Calculated properties

We ran r²SCAN on a learned potential's paths on vacancy-mediated Pd self-diffusion in MgPd<sub>7</sub>Cu<sub>4</sub> [P-1, triclinic] (path: the easiest) and found that its diffusion barrier is 0.79 eV.

When Mn<sub>i</sub> diffusion in InGaZnO<sub>4</sub> [P2/m, monoclinic] (ordered crystalline, 3+ charge state, unpaired electrons: 4) is calculated with hybrid DFT (HSE06) (remark: In r2SCAN a form with the displaced host atom further from the guest, or the host further rearranged, lies up to 0.1 eV below the lowest compact form), the E<sub>m</sub> along [0 1 0] is 1.18 eV.

We ran hybrid DFT (HSE06) on Cl<sub>i</sub> diffusion in Y<sub>2</sub>O<sub>3</sub> (bixbyite, 1- charge state) (remark: this method missed its lab check) and found that its three-dimensional diffusion barrier is 1.97 eV.

When Al<sub>i</sub> diffusion in HfO<sub>2</sub> [P2<sub>1</sub>/c, monoclinic] (monoclinic, 3+ charge state) is calculated with hybrid DFT (HSE06), the migration energy in the (1 0 0) plane is 2.49 eV.

We ran hybrid DFT (HSE06) on Zr<sub>i</sub> diffusion in BN [F-43m, cubic] (zinc-blende, 2+ charge state) and found that its three-dimensional migration energy is 3.70 eV.

We ran CCSD(T) embedded in RPA+ on vacancy-mediated Zn self-diffusion in ZnO (wurtzite, 2- charge state) (remark: not checked against measurements) and found that its E<sub>m</sub> (second-shortest jump, 3.24 Å) is 1.11 eV.

We ran hybrid DFT (HSE06) on the S–vacancy pair moving on the P sublattice in InP [F-43m, cubic] (zinc-blende, neutral charge state) and found that its three-dimensional migration energy is 2.23 eV and its highest transition state energy for dopant hopping is 1.67 eV.

When Mg migration by the vacancy mechanism in BeO [P63mc] (wurtzite, on Be's site, paired with a vacancy of Be, charge -2) is calculated with hybrid DFT (HSE06), the migration energy in the (0 0 1) plane is 1.75 eV and the highest transition state energy for dopant hopping is 0.46 eV.